r²SCAN+rVV10 gives ZrTeS in P3m1 an energy above the convex hull of 7 meV per atom, an atomisation energy per atom of 5.27 eV/atom, a density of states at the Fermi level of 0.04 per eV per atom, a bare electronic specific heat coefficient γ of 0.30 mJ/(mol K²), a ρ of 5.15 g/cm^3 and an E_form (SOC) of -1.417 eV/atom.

r2SCAN meta-GGA gives Au4 Ba3 In2 Zn2 in P-3m1 an energy above the convex hull of 88 meV per atom, an atomisation energy per atom of 3.07 eV/atom, a density of states at the Fermi level of 0.55 per eV per atom, a bare electronic specific heat coefficient γ of 14.3 mJ/(mol K²), a ρ of 8.25 g/cm^3 and an E_form (SOC) of -0.574 eV/atom.